Calculated properties

When tetragonal magnesium mercury tin phosphide (MgHgSn2P4) (I-4) is calculated with r2SCAN and r2SCAN+rVV10 (remark: signs depend on the cell's orientation), the electrons' part of the Pockels coefficient (r63) is -3.94 pm/V, the electrons' part of the Pockels coefficient (r41) is -3.94 pm/V, the electrons' part of the Pockels coefficient (r51) is 0.03 pm/V and the electrons' part of the Pockels coefficient (r13) is 0.03 pm/V.
When Al5C3N (P63mc) is calculated with r2SCAN meta-GGA (remark: signs depend on the cell's orientation), the electrons' part of the Pockels coefficient (r33) is 0.21 pm/V, the electrons' part of the Pockels coefficient (r13) is -0.48 pm/V and the electrons' part of the Pockels coefficient (r51) is -0.44 pm/V.
We ran r2SCAN meta-GGA on orthorhombic Cl4 H2 O2 Rb2 Se1 (Cmc21) (remark: signs depend on the cell's orientation) and found that its electrons' part of the Pockels coefficient (r51) is 0.71 pm/V, its electrons' part of the Pockels coefficient (r42) is 0.90 pm/V, its electrons' part of the Pockels coefficient (r33) is -0.24 pm/V, its electrons' part of the Pockels coefficient (r23) is 0.69 pm/V and its electrons' part of the Pockels coefficient (r13) is 0.55 pm/V.
We ran r2SCAN meta-GGA on monoclinic Mg3 S2 Se1 (Cc) (remark: signs depend on the cell's orientation) and found that its electrons' part of the Pockels coefficient (r33) is 0.60 pm/V, its electrons' part of the Pockels coefficient (r21) is 0.41 pm/V, its electrons' part of the Pockels coefficient (r62) is 0.41 pm/V, its electrons' part of the Pockels coefficient (r11) is -0.41 pm/V, its electrons' part of the Pockels coefficient (r13) is -0.29 pm/V and its electrons' part of the Pockels coefficient (r23) is -0.29 pm/V.
We ran r2SCAN meta-GGA on SrLaTa2O3N3 (P1) (remark: signs depend on the cell's orientation) and found that its electrons' part of the Pockels coefficient (r33) is 3.69 pm/V, its electrons' part of the Pockels coefficient (r31) is -0.57 pm/V, its electrons' part of the Pockels coefficient (r42) is 1.09 pm/V, its electrons' part of the Pockels coefficient (r23) is 1.22 pm/V, its electrons' part of the Pockels coefficient (r51) is 0.90 pm/V and its electrons' part of the Pockels coefficient (r13) is 0.97 pm/V.